Calculated properties

monolayer Sb2Te3 on Mg(0001) by r²SCAN+rVV10 with HSE06 band edges (remark: this method failed a lab check: a barrier's change between two contacts, against spectra) -> ΦBn -0.417 eV, ΦBp 1.151 eV
Ge3N4 [P31c] by r²SCAN -> bulk elastic modulus 186 GPa; vs observed: bulk modulus = 178 GPa (α)
Cu2TiS4 [Imma] by r²SCAN -> ΔHf -0.8 eV per atom
Sc4B3Bi [Cm] by r²SCAN -> ρ 5.25 g/cm3, E_compound − E_competing phases 53 meV per atom, atomization energy per atom 5.32 eV per atom, D(EF) 0.43 per eV per atom
BaCu2Ge2O7 [Pnma, no. 62] by r²SCAN+U -> mean Ba Bader volume 25.3 Å^3, mean Cu Bader volume 12.1 Å^3, mean Ge Bader volume 7.6 Å^3, mean O Bader volume 14.6 Å^3
Nb3InBi5 [P6/mmm, no. 191] by r²SCAN+rVV10 -> electronic DOS at the Fermi energy 0.60 per eV per atom
LaNiPdGe2 [I-4m2, no. 119] by r²SCAN -> plasma energy 4.62 eV, rms electron group velocity at EF 4.86 ×10⁵ m/s, ρ·λ 12.3 ×10⁻¹⁶ Ω m², minimum plasma energy ħω_p 4.18 eV, maximum plasma frequency 5.39 eV, ρλ product along the best axis 10.0 ×10⁻¹⁶ Ω m²
TiVSb [I4/mmm, no. 139] by r²SCAN (remark: With all its spins parallel, the crystal lies 14 meV per spin above this order in r2SCAN, which is far less than in the model. So its spins don't follow the model, and none of these values can be relied on) -> Néel point 303 K, mean-field critical temperature 559 K, Weiss temperature -259 K, spin-wave bandwidth 371 meV, maximum magnon velocity v_max 60 km/s, slowest magnon speed 43 km/s
SrZnF4(001)/AlInP2(001) [zincblende (100)] interface by r²SCAN+rVV10 -> work of separation 0.91 J m⁻², shortest nearest-neighbour distance across the interface 2.26 Å, interface dipole potential -1.36 eV
Ni2B [C2/m] by r²SCAN -> principal EFG component Vzz at the B site 0.37 ×10²¹ V/m², EFG asymmetry parameter η at the B site 0.43, B quadrupolar coupling constant CQ (absolute value) 0.358 MHz, highest-frequency B NQR line 0.185 MHz
MoP on GaN(10-10) by r²SCAN -> γ_int 2.30 J m⁻²
UAsP [P4/nmm] by r²SCAN -> theoretical band gap with SOC 0.00 eV
Nb2ZnIn [I4/mmm, no. 139] by r²SCAN -> V/N 18 Å³/atom
AgAu6Bi [P4/mmm, no. 123] by r²SCAN -> principal EFG component Vzz at the Ag site 0.96 ×10²¹ V/m², EFG asymmetry parameter η at the Ag site 0.00, principal EFG component Vzz at the Bi site 12.3 ×10²¹ V/m², EFG asymmetry parameter η at the Bi site 0.00, Bi quadrupolar coupling constant CQ (absolute value) 126 MHz, highest-frequency Bi NQR line 21.0 MHz
HfZr12Bi3 [Pmmm, no. 47] by r²SCAN -> principal EFG component Vzz at the Hf site 5.93 ×10²¹ V/m², EFG asymmetry parameter η at the Hf site 0.68, Hf quadrupolar coupling constant CQ (absolute value) 483 MHz, highest-frequency Hf NQR line 98.4 MHz
Sr6N3Br2Cl [P-3m1, no. 164] by r²SCAN -> V/N 24 Å³/atom
C6H6CdN10O2S [P-1, no. 2] by r²SCAN+rVV10 -> G 6.4 GPa, modulus of elasticity in tension 16.9 GPa, Poisson's ratio (μ) 0.33, ρ 2.12 g/cm3, bulk modulus of elasticity 15.4 GPa, universal anisotropy index (5G_V/GR + KV/KR − 6) 1.7
CaHf4Rh5 [P4/mmm, no. 123] by r²SCAN -> plasma energy 4.42 eV, rms electron group velocity at EF 4.79 ×10⁵ m/s, ρ·λ 12.7 ×10⁻¹⁶ Ω m², minimum plasma energy ħω_p 3.74 eV, maximum plasma frequency 4.73 eV, ρλ product along the best axis 11.0 ×10⁻¹⁶ Ω m²
Mg3Nb6O11 [P-3m1, no. 164] by r²SCAN+rVV10 -> ΔHf -2.7 eV per atom
LiBaAs [P-6m2, no. 187], holes by r²SCAN + SOC (remark: The undoped crystal's own electrons and holes change the coefficient by 10 μV/K or more up to 10¹⁸ per cm³ at 900 K, and the second set's often at heavier doping and lower temperature too. Those values hang on the gap, and on giving electrons and holes the same relaxation time. r2SCAN usually makes a gap too narrow. HSE06 gives these bands a gap of 1.20 eV) -> S at carrier concentration 1e+18 cm⁻³ and T = 300 K 421 μV K⁻¹, S at carrier concentration 1e+19 cm⁻³ and T = 300 K 232 μV K⁻¹, S at carrier concentration 1e+20 cm⁻³ and T = 300 K 96 μV K⁻¹, S at carrier concentration 1e+21 cm⁻³ and T = 300 K 38 μV K⁻¹
ZrNiRu2B [P4/mmm] by r²SCAN -> principal EFG component Vzz at the Zr site -2.71 ×10²¹ V/m², EFG asymmetry parameter η at the Zr site 0.00, Zr quadrupolar coupling constant CQ (absolute value) 11.5 MHz, highest-frequency Zr NQR line 3.45 MHz, principal EFG component Vzz at the Ni site 1.81 ×10²¹ V/m², EFG asymmetry parameter η at the Ni site 0.00
Cs2PuBr4F2 [P-1, no. 2] by r²SCAN+U -> energy above the ground-state hull 55 meV per atom, ρ 4.73 g/cm3
Ti2NiB2 [P4/mbm, no. 127] by SevenNet-0 (machine-learned potential) -> ΔHf -0.8 eV per atom
Sr4Bi2O [I4mm] by r²SCAN+rVV10 -> maximum phonon wavenumber 384 cm⁻¹, highest zone-centre LO frequency 325 cm⁻¹, mean vibrational frequency 121 cm⁻¹, Debye temperature ΘD based on the mean phonon frequency ⟨ω⟩ 233 K, max. phononic bandgap width 33 cm⁻¹, ZPVE 22.5 meV per atom